Calculated properties

rVV10 predicts that In3GaSe4 (space group R3m, No. 160) (uniaxially strained by +0.8% along [11-20]) has an E_strain of 0.306 meV per atom and a longitudinal stress in uniaxial tension (+) or compression (−) of 0.416 GPa.

DFT-r2SCAN gives CsKCu2C4 (space group P4/mmm, No. 123) (+1.5% biaxial strain parallel to (001), zero out-of-plane strain) an E_strain of 1.268 meV per atom and a ⟨σ_∥⟩ (tension positive) of 0.575 GPa.

DFT (LDA) gives In2Ga2AsP2Sb (space group P2, No. 3) (ε_biax = +1% in the (100) plane) an E_strain of 1.543 meV per atom and a ⟨σ_∥⟩ (tension positive) of 0.956 GPa.

MACE-MPA-0 (machine-learned potential) gives BeAs2 (space group C2/c, No. 15) (ε_biax = -1.6% in the (001) plane) an E_strain of 3.676 meV per atom and a ⟨σ_∥⟩ (tension positive) of -1.895 GPa.

DFT-r2SCAN gives quaternary Heusler MnFeCoGa (ε_biax = -0.75% in the (001) plane) (remark: doubtful) an E_strain of -14.79 meV per atom.

WC gives zincblende cadmium monosulfide (space group F-43m, No. 216) (+1% biaxial strain parallel to (110), zero out-of-plane strain) an E_strain of 1.778 meV per atom and a ⟨σ_∥⟩ (tension positive) of 1.345 GPa.

r2SCAN+D3(BJ) predicts that C6HF5O (space group Cc, No. 9) (uniaxially strained by -2% along [100]) has an E_strain of 0.205 meV per atom and a longitudinal stress in uniaxial tension (+) or compression (−) of -0.266 GPa.

DFT-r2SCAN gives L12-ordered Au3Cu (ε_biax = -1% in the (110) plane) an E_strain of 1.549 meV per atom and a ⟨σ_∥⟩ (tension positive) of -1.501 GPa.

DFT-r2SCAN gives RbCd4P2As (space group R-3m, No. 166) (ε_biax = +1.5% in the (0001) plane) an E_strain of 3.855 meV per atom and a ⟨σ_∥⟩ (tension positive) of 1.538 GPa.

DFT-PBEsol gives AlB2N2P (space group I-4m2, No. 119) (uniaxially strained by +3% along [110]) an E_strain of 7.751 meV per atom and a longitudinal stress in uniaxial tension (+) or compression (−) of 9.186 GPa.

PBEsol+D3(BJ) gives tetragonal strontium acetylide (ε_biax = -1.5% in the (001) plane) an E_strain of 3.536 meV per atom and a ⟨σ_∥⟩ (tension positive) of -2.173 GPa.

DFT-PBEsol predicts that Ca2SnO4 (dicalcium stannate) (space group Pbam, No. 55) (ε_biax = +3% in the (100) plane) has an E_strain of 17.47 meV per atom and a ⟨σ_∥⟩ (tension positive) of 7.060 GPa.

DFT-r2SCAN gives GaAl3P2Sb2 (space group Cm, No. 8) (ε_biax = +1% in the (001) plane) an E_strain of 1.981 meV per atom and a ⟨σ_∥⟩ (tension positive) of 1.274 GPa.

PET-OMat-S (machine-learned potential) gives Ti4Mo (space group I4/m, No. 87) (uniaxially strained by +0.5% along [100]) an E_strain of 0.105 meV per atom and a longitudinal stress in uniaxial tension (+) or compression (−) of 0.416 GPa.

DFT-r2SCAN gives Cu4SnGeS6 (space group Cm) (+2% biaxial strain in the (100) plane) an E_strain of 7.118 meV per atom and a ⟨σ_∥⟩ (tension positive) of 2.897 GPa.

PET-MAD-S 1.6 (machine-learned potential) gives rhombohedral perovskite BiAlO3 (+4.5% [1-100]/[11-20] shear strain) an E_strain of 6.997 meV per atom and a τ of 4.511 GPa.

r2SCAN+D3(BJ) predicts that InGa7Se6S2 (space group P3m1) (+1% uniaxial strain along [11-20]) has an E_strain of 0.696 meV per atom and a longitudinal stress in uniaxial tension (+) or compression (−) of 0.892 GPa.

DFT-r2SCAN gives zincblende beryllium telluride (+1.5% [110]/[001] shear strain) an E_strain of 0.829 meV per atom and a τ of 0.779 GPa.

PET-OMat-S (machine-learned potential) gives Mg2Cd2ZnTe5 (space group R3m, No. 160) (+2.25% [0001]/[1-100] shear strain) an E_strain of 0.529 meV per atom and a τ of 0.240 GPa.

DFT-PBEsol predicts that YMnFeGe2 (space group I-4m2) (+1.5% biaxial strain in the (001) plane) has an E_strain of 3.621 meV per atom and a ⟨σ_∥⟩ (tension positive) of 2.761 GPa.

mBEEF gives KC2N2I (space group C2/m) (-1% uniaxial strain along [010]) an E_strain of 0.145 meV per atom and a longitudinal stress in uniaxial tension (+) or compression (−) of -0.095 GPa.

PET-OMAD-S (machine-learned potential) predicts that Ga6Al2P5Sb3 (space group R3m) (+1.6% biaxial strain in the (11-20) plane, other dimensions held) has an E_strain of 5.657 meV per atom and a ⟨σ_∥⟩ (tension positive) of 2.342 GPa.

DFT-PBEsol gives Si6CSn2Ge3 (space group C2, No. 5) (+1.6% biaxial strain parallel to (001), zero out-of-plane strain) an E_strain of 6.258 meV per atom and a ⟨σ_∥⟩ (tension positive) of 2.965 GPa.

DFT-PBEsol gives SrZnOTe (space group P6_3mc, No. 186) (ε_biax = +0.75% in the (10-10) plane) an E_strain of 0.686 meV per atom and a ⟨σ_∥⟩ (tension positive) of 0.636 GPa.